Computed values

## monoclinic GaAlO3 [#12], Cr-for-Ga substitution (CrGa)
r2SCAN with HSE06 band edges results
(-1/0) acceptor level above the valence band: 4.60 eV
(-1/0) acceptor level below the conduction band: 0.54 eV

## monoclinic zirconium dioxide, H-for-O substitution (HO), 4e Wyckoff site, (x, y, z) = (0.43, 0.17, 0.66)
r2SCAN with HSE06 band edges results
(0/+1) donor level above the valence band: 4.61 eV
(0/+1) donor level below the conduction band: 0.59 eV

## cubic scandia [#206], Mg–vacancy defect pair (MgSc–VSc)
PBE0 results
(-1/0) acceptor level above the valence band: 1.77 eV

## GaPoBr [P21/c], interstitial H
r2SCAN+rVV10 with HSE06 band edges results
(-1/+1) transition level above the valence band: 1.12 eV
(-1/+1) transition level below the conduction band: 1.07 eV

## β-strontium orthosilicate [#14], interstitial H atom (H_i)
DD-RSH-CAM results
(-1/+1) transition level above the valence band: 5.74 eV
(-1/+1) transition level below the conduction band: 2.55 eV

## α-quartz silicon dioxide [#154], C–F defect pair (CSi–FO)
r2SCAN results
(0/+1) donor level above the valence band: 4.15 eV
(-1/0) acceptor level above the valence band: 5.57 eV

## Ga5P3Se3 [#25], C-for-P substitution (CP), 1c site (0.5, 0, 0.75)
HSE06 results
(-1/0) acceptor level above the valence band: 0.08 eV
(-1/0) acceptor level below the conduction band: 1.51 eV

## ordered Cd0.2Zn0.8S [#156], S-on-Cd antisite (SCd), Wyckoff position 1a (0, 0, 0)
r2SCAN with HSE06 band edges results
remark: further charges may be stable
(+1/+2) double donor level above the valence band: 0.23 eV
(+1/+2) double donor level below the conduction band: 2.33 eV
(0/+1) donor level above the valence band: 0.72 eV
(0/+1) donor level below the conduction band: 1.85 eV

## PbSe2 [Pa-3], Pb vacancy
r2SCAN+rVV10 with HSE06 band edges results
remark: further charges may be stable; From another starting structure this defect rearranged the whole cell, so a lower form exists, its energies are upper limits, and its levels may be wrong; Its formation energy is below zero at every Fermi level, so either the crystal takes up this defect in bulk, or a competing phase that would limit it isn't listed
(-4/-2) transition level above the valence band: 0.32 eV
(-4/-2) transition level below the conduction band: 0.60 eV

## beta-Ga2O3 [C2/m], Fe on Ga's site next to S on O's site
HSE06 results
remark: Fe_Ga–S_O(+4) may not be converged
(+2/+4) transition level above the valence band: 1.18 eV
(+2/+4) transition level below the conduction band: 3.01 eV

## zinc beryllium selenide (ZnBe3Se4) [#215], interstitial Be (Be_i)
r2SCAN with HSE06 band edges results
(-2/-1) double acceptor level above the valence band: 3.08 eV
(-2/-1) double acceptor level below the conduction band: 0.48 eV

## sodium praseodymium telluride (NaPrTe2) [#227], Te monovacancy (VTe)
DD-RSH-CAM results
remark: further charges may be stable; 4f levels left out
(+1/+2) double donor level above the valence band: 1.58 eV
(+1/+2) double donor level below the conduction band: 0.28 eV

## LaAs2P3 [#11], La monovacancy (VLa)
HSE06 results
(-1/0) acceptor level above the valence band: 0.02 eV
(-1/0) acceptor level below the conduction band: 0.07 eV

## InAs (indium(III) arsenide), Sr-for-In substitution (SrIn)
r2SCAN+rVV10 with HSE06 band edges results
(-1/0) acceptor level above the valence band: 0.38 eV
(-1/0) acceptor level below the conduction band: 0.05 eV

## Cs4Mg3H10 [Cmce], Cu on Mg's site, site 4a at 0 0 0
DD-RSH-CAM results
remark: further charges may be stable
(-1/0) acceptor level above the valence band: 3.90 eV
(-1/0) acceptor level below the conduction band: 1.75 eV

## tantalum vanadium oxide (TaVO5) [#14], interstitial H atom (H_i)
HSE06 results
remark: further charges may be stable
(0/+1) donor level above the valence band: 3.11 eV
(0/+1) donor level below the conduction band: 0.50 eV

## Cs(NH3)NH2 [#62], interstitial Cu atom (Cu_i)
r2SCAN with HSE06 band edges results
(-1/+1) transition level above the valence band: 3.62 eV
(-1/+1) transition level below the conduction band: 0.31 eV

## HgCdO2 [R-3m], Er on Hg's site
r2SCAN with HSE06 band edges results
remark: 4f levels left out
(0/+1) donor level above the valence band: 1.09 eV
(0/+1) donor level below the conduction band: 0.82 eV

## ZnSiSb2 [I-42d], Sb vacancy
HSE06 results
(-2/-1) double acceptor level above the valence band: 0.77 eV
(-2/-1) double acceptor level below the conduction band: 0.41 eV
(-3/-2) triple acceptor level above the valence band: 1.06 eV
(-3/-2) triple acceptor level below the conduction band: 0.12 eV

## rock-salt calcium selenide [#225], interstitial H atom (H_i)
HSE06 results
(-1/+1) transition level above the valence band: 1.76 eV
(-1/+1) transition level below the conduction band: 1.20 eV

## Sr2TeF2 [#139], Te monovacancy (VTe)
HSE06 results
remark: further charges may be stable
(+1/+2) double donor level above the valence band: 1.60 eV
(+1/+2) double donor level below the conduction band: 1.52 eV
(0/+1) donor level above the valence band: 2.24 eV
(0/+1) donor level below the conduction band: 0.88 eV

## Bi2Te3 (bismuth(III) telluride) [#12], Sb-for-Te substitution (SbTe), Wyckoff site 4i, x = 0.43, y = 0, z = 0.14
r2SCAN+rVV10 with HSE06 band edges results
(0/+1) donor level above the valence band: 0.54 eV
(0/+1) donor level below the conduction band: 0.00 eV

## pseudowollastonite-type barium germanate [#15], K-for-Ba substitution (KBa), 4c site (0.25, 0.25, 0)
HSE06 results
remark: further charges may be stable
(-1/0) acceptor level above the valence band: 0.75 eV
(-1/0) acceptor level below the conduction band: 4.66 eV

## Cu2ZnSiTeS3 [Cm], Zn vacancy
r2SCAN with HSE06 band edges results
(-1/0) acceptor level above the valence band: 0.12 eV
(-1/0) acceptor level below the conduction band: 1.73 eV
(-2/-1) double acceptor level above the valence band: 0.53 eV
(-2/-1) double acceptor level below the conduction band: 1.31 eV

## Mg2(SeO3)F2 [#62], interstitial Mg (Mg_i)
DD-RSH-CAM results
remark: further charges may be stable
(0/+2) transition level above the valence band: 5.03 eV
(0/+2) transition level below the conduction band: 4.10 eV

## rutile stannic oxide, N–Sb defect pair (NO–SbSn)
PBE0 results
remark: N_O–Sb_Sn(+6) may not be converged; the host may rearrange around N_O–Sb_Sn(+6)
(+1/+6) transition level above the valence band: 0.91 eV

## Ca4P6O19 [#2], interstitial Ca (Ca_i)
HSE06 results
remark: further charges may be stable
(0/+2) transition level above the valence band: 4.54 eV
(0/+2) transition level below the conduction band: 2.90 eV

## ordered Mg0.75Hg0.25Te [#215], N-for-Te substitution (NTe)
r2SCAN+rVV10 with HSE06 band edges results
(+1/+3) transition level above the valence band: 0.12 eV
(+1/+3) transition level below the conduction band: 1.86 eV
(-1/0) acceptor level above the valence band: 0.43 eV
(-1/0) acceptor level below the conduction band: 1.56 eV

## Cu2AlBS4 [#82], F-for-S substitution (FS)
HSE06 results
remark: further charges may be stable
(-1/+1) transition level above the valence band: 2.04 eV
(-1/+1) transition level below the conduction band: 0.96 eV

## orthorhombic Ca3AsN, Li-for-Ca substitution (LiCa), 8d site (0.22, 0.02, 0.72)
HSE06 results
(-1/0) acceptor level above the valence band: 0.00 eV
(-1/0) acceptor level below the conduction band: 1.70 eV

## P4ON6 [Pnnm], N vacancy, site 8h at 0.18 0.88 0.3
HSE06 results
remark: further charges may be stable
(0/+1) donor level above the valence band: 2.15 eV
(0/+1) donor level below the conduction band: 3.87 eV
(-1/0) acceptor level above the valence band: 2.64 eV
(-1/0) acceptor level below the conduction band: 3.38 eV
(-3/-1) transition level above the valence band: 5.42 eV
(-3/-1) transition level below the conduction band: 0.60 eV

## monoclinic hafnia [#14], In–vacancy defect pair (InHf–VO)
HSE06 results
(-3/-2) triple acceptor level above the valence band: 5.66 eV
(-3/-2) triple acceptor level below the conduction band: 0.02 eV